First-principles data

Crystal; Symmetry; Functional; Remark; Result; expt.
non-crystalline Ta–Ti–O (24 at.% Ta, 5.3 at.% Ti and 70.7 at.% O); -; r2SCAN+rVV10; a learned potential made the glass; mass density 6.95 g/cm3; -
amorphous Ge5Se85Te10; -; r2SCAN+rVV10; a learned potential made the glass; mass density 4.40 g/cm3; -
non-crystalline In–Zn–O (23.4 at.% In, 20.8 at.% Zn and 55.8 at.% O); -; r2SCAN+rVV10; a learned potential made the glass; "mass density 6.404 g/cm3; Young's modulus of elasticity 102.878 GPa; mean number of nearest neighbours around a cation 4.926; average bond distance 2.088 angstrom; formation energy -1.672 eV per atom"; -
Au2TeS; Cm; r²SCAN; -; "ρ 8.87 g/cm3; signed distance to the hull of all other phases (positive above) 19 meV per atom; crystal binding energy relative to isolated atoms 3.12 eV per atom"; -
SbAsSe3; Pnma; r2SCAN+D4; -; "ρ 5.54 g/cm3; signed distance to the hull of all other phases (positive above) 17 meV per atom"; -
a-Zr7Cu3; -; r²SCAN; a learned potential made the glass; mass density 6.97 g/cm3; -
amorphous Si61Al39 oxynitride with 26% N; -; r2SCAN+rVV10; a learned potential made the glass; mass density 2.82 g/cm3; -
RuAl7; P4/mmm; r²SCAN; -; "ρ 3.995 g/cm3; average nearest-neighbour interatomic distance 2.715 angstrom; unit-cell edge length a 3.899 angstrom; length of lattice vector c 7.928 angstrom; average Ru-site bond length (12 nearest neighbors) 2.720 angstrom"; -
InCrNbO7; R-3; r2SCAN+rVV10; -; "ρ 4.63 g/cm3; signed distance to the hull of all other phases (positive above) 87 meV per atom; crystal binding energy relative to isolated atoms 5.44 eV per atom"; -
C15 PuRu2; -; GGA-PBEsol; -; "ρ 14.66 g/cm3; average nearest-neighbour interatomic distance 2.765 angstrom; unit-cell edge length a 7.395 angstrom; average Ru-site bond length (6 nearest neighbors) 2.615 angstrom"; density 14.06 g/cm³ (Cu2Mg type, Pu-rich, X-ray density), a = 7.474 Å (C15 Cu2Mg type)
Sc5Cu2Ga5; C2/m; r²SCAN; -; ρ 5.45 g/cm3; -
Ni2Ga2O5; P4/mmm; r2SCAN+U; -; "ρ 4.92 g/cm3; signed distance to the hull of all other phases (positive above) 402 meV per atom; electronic density of states at the Fermi level N(EF) 0.10 per eV per atom"; -
Cs2Hg3C22; Cmmm; r²SCAN; -; "ρ 4.96 g/cm3; crystal binding energy relative to isolated atoms 6.33 eV per atom; electronic density of states at the Fermi level N(EF) 0.245 per eV per atom"; -
amorphous Si89Al11 oxynitride with 65% N; -; r2SCAN+rVV10; a learned potential made the glass; mass density 2.93 g/cm3; -
Ba2NiTeO6; Fm-3m; r2SCAN+U; -; "ρ 6.91 g/cm3; signed distance to the hull of all other phases (positive above) 6 meV per atom"; -
Dy3PbB; Pm-3m; r²SCAN; -; "ρ 9.26 g/cm3; signed distance to the hull of all other phases (positive above) 35 meV per atom; electronic density of states at the Fermi level N(EF) 0.25 per eV per atom"; -
Ag2Ni3Mn3FePt(AsO4)2(PO4)4; P2; r2SCAN+U; -; "ρ 5.34 g/cm3; signed distance to the hull of all other phases (positive above) 28 meV per atom"; -
non-crystalline NiMoN (atomic ratio Ni:Mo:N = 62:15:23); -; r²SCAN; a learned potential made the glass; mass density 8.31 g/cm3; -
tin sesquiselenide; R-3; r²SCAN; -; "ρ 5.51 g/cm3; signed distance to the hull of all other phases (positive above) 106 meV per atom; crystal binding energy relative to isolated atoms 3.15 eV per atom"; -
non-crystalline Mg–Si–O (25.5 at.% Mg, 16.3 at.% Si and 58.2 at.% O); -; a learned potential; -; "mass density 2.744 g/cm3; atomic number density ρ0 82.263 atoms/nm³; mean cation co-ordination number 4.519"; -
non-crystalline Ta–Al–Hf–O (19.8 at.% Ta, 5.9 at.% Al, 5.3 at.% Hf and 69 at.% O); -; r2SCAN+rVV10; a learned potential made the glass; "mass density 7.353 g/cm3; Young's modulus of elasticity 109.219 GPa; mean number of nearest neighbours around a cation 5.606; average bond distance 1.973 angstrom; formation energy -3.156 eV per atom"; -
LaYCrO6; P1; r²SCAN; -; "ρ 4.96 g/cm3; signed distance to the hull of all other phases (positive above) 22 meV per atom; crystal binding energy relative to isolated atoms 6.18 eV per atom"; -
non-crystalline SiS (atomic ratio Si:S = 24:76); -; r2SCAN+rVV10; a learned potential made the glass; mass density 1.87 g/cm3; -
C11b TaNi2; -; r²SCAN; -; "ρ 12.80 g/cm3; crystal binding energy relative to isolated atoms 6.07 eV per atom; electronic density of states at the Fermi level N(EF) 0.392 per eV per atom"; -